Computed values

Ti3Fe4Ge2Si2 (Immm) / r²SCAN / mean Ti Bader volume 10.5 Å3 / mean Fe Bader volume 12.7 Å3 / mean Ge Bader volume 19.9 Å3 / mean Si Bader volume 14.7 Å3
MgSn (Pmmn) / r²SCAN / density of states at the Fermi level 0.31 per eV per atom
HfZrRuNi (P4mm) / SevenNet-l3i5 (machine-learned potential) / frequency of the lowest Γ-point optical mode (negative values denote imaginary frequencies) 62.60 cm⁻¹
CoSi on Ga2AsSb(110) / r²SCAN / energy per unit interface area 1.58 J m-2